## tetragonal ScTbSb (P4/nmm)
r2SCAN+rVV10 results
incompressibility: 77 GPa